compound; space group; functional; paramagnet's gap by DMFT [eV]; mass enhancement by DMFT; electronic heat capacity coefficient γ by DMFT, per formula unit [mJ/(mol K²)]; instantaneous local moment by DMFT [μB]; lasting local moment by DMFT [μB]
ZrTiCr2Ge2; P4/nmm; PBEsol+DMFT at 600 K with a fixed double counting, paramagnetic; 0.0; 2.32; 41.7; 2.52; 1.47